{"compound": "Sn₃SeS₅", "space_group": "R3", "system": "under uniaxial strain of -1.5% in the [112̄0] direction", "method": "r²SCAN+D3(BJ)", "lowest optical phonon at the zone centre (negative if imaginary) [cm⁻¹]": 73.19}
{"compound": "B₂OS₂", "space_group": "P3̄m1", "system": "non-spin-polarized", "method": "r²SCAN+rVV10", "bulk modulus [GPa]": 56}
{"compound": "YAu₆In", "space_group": "C2/m", "method": "DFT-r2SCAN", "remark": "metallic, and in good metals electrons carry most of the heat", "bulk over shear modulus": 6.39, "longitudinal sound speed [km/s]": 3.06, "transverse sound speed [km/s]": 1.10, "mean sound speed [km/s]": 1.25, "Debye temperature [K]": 139, "minimum lattice thermal conductivity [W/(m K)]": 0.41}
{"compound": "Sr₇CaMnTi₇O₂₄", "space_group": "R3m", "method": "r²SCAN+U", "energy above hull [meV/atom]": 10, "density [g/cm³]": 5.03}
{"compound": "film of I4₁md TaP (103) on P2₁/c La₂SiO₅ (101̄)", "method": "r²SCAN+rVV10 with HSE06 band edges", "remark": "this method failed a lab check: a barrier's change between two metals on one substrate", "electron barrier [eV]": 2.46, "hole barrier [eV]": 3.78}
{"compound": "Hf₄ZrGa", "space_group": "C2/m", "method": "DFT-r2SCAN", "reflectance (450 nm) [%]": 51, "reflectance (550 nm) [%]": 56, "reflectance (633 nm) [%]": 60, "reflectance (650 nm) [%]": 61}
{"compound": "AcNb4O6", "space_group": "P4/mmm", "method": "PBEsol+DMFT at 600 K, paramagnetic", "mass enhancement by DMFT": 1.17, "electronic heat capacity coefficient γ by DMFT, per formula unit [mJ/(mol K²)]": 18.7, "instantaneous local moment by DMFT [μB]": 1.569, "lasting local moment by DMFT [μB]": 0.20, "paramagnet's gap by DMFT [eV]": 0.0}
{"compound": "RbPdVS₄", "space_group": "I4/mcm", "method": "r²SCAN+rVV10", "shear modulus [GPa]": 9.1, "Young's modulus [GPa]": 23.8, "Poisson ratio": 0.31, "density [g/cm³]": 3.17, "hydrostatic bulk modulus [GPa]": 18.3, "universal anisotropy index": 4.7}
{"compound": "amorphous Si-Al-Y-O (cation ratio Si:Al:Y = 42:38:20)", "method": "a learned potential", "density [g/cm³]": 3.074, "number density [atoms/nm³]": 74.660, "mean coordination of the cations": 4.605}
{"compound": "AgCd2PaO6", "space_group": "C2/m", "method": "DFT-HSE06", "calculated least direct gap [eV]": 2.73, "calculated band gap with spin-orbit coupling [eV]": 2.45, "calculated least direct gap with spin-orbit coupling [eV]": 2.54}
{"compound": "FeNi₃Al₄", "space_group": "P4/mmm", "system": "ε_biax = -2.4% in the (100) plane", "method": "DFT-r2SCAN", "lowest optical phonon at the zone centre (negative if imaginary) [cm⁻¹]": 130.4}
{"compound": "TlCd₂InF₈", "space_group": "P2/m", "method": "r²SCAN shifted to the HSE06 gap", "onset of direct absorption at 1 per μm [eV]": 4.08, "calculated onset above band gap [eV]": 0.78, "onset of direct absorption at 10 per μm [eV]": 4.29, "direct absorption at 589 nm [per μm]": 0.00, "efficiency of an ideal solar cell 0.5 μm thick by direct absorption [%]": 0.0}